We ran r²SCAN+D4 on TiNF (R-3m) and found that its net magnetic moment is 0.00 μB/formula unit.